Calculated properties

PBEsol gives InAlBN3 (P3m1) (remark: without LO-TO splitting) a highest Γ-point phonon frequency of 1096 cm^-1.

r2SCAN+rVV10 predicts that BaCu6SiP (P4mm) has a theoretical energy gap of 0.00 eV.

r2SCAN+rVV10 gives K2HF (P4/mmm) an average volume per atom of 19.7 Å^3/atom.

r2SCAN+rVV10 gives elpasolite Cs2NaLuF6 a mass density of 5.46 g/cm³, an energy relative to competing phases of -35 meV/atom and an energy of cohesion of 4.90 eV per atom.

HSE06, of the electrons alone, at long wavelengths gives CsTl2BiF6 (Pmmm) a birefringence Δn of 0.051 and a real part of the refractive index of 1.729.

HSE06 gives Ba4Sb2O (I4mm) a theoretical energy gap of 1.17 eV.

r2SCAN gives ZnGeCl4 (P21/c) an optical permittivity ε_opt of 3.41.

r2SCAN gives LaScSi (I4/mmm) a heat of formation of -0.70 eV per atom.